Simulation summary

## Rb2RuI6 (space group Fm-3m)
MACE-MPA-0 (machine-learned potential) results
unit-cell volume (36 atoms): 1512 Å³
volume per atom: 41.99 Å³

## Pt2Al3 (space group P63/mmc, #194)
DFT (LDA) results
unit-cell volume: 166.3 Å³
number of atoms in the cell: 10
volume per atom: 16.63 Å³

## ScZr4Cu (space group P4/mmm, #123)
PET-OMat-S (machine-learned potential) results
unit-cell volume: 128.7 Å³
number of atoms in the cell: 6

## Rh8IrAg3Zn12 (space group P4/mmm)
DFT (r2SCAN) results
unit-cell volume: 330.2 Å³
number of atoms in the cell: 24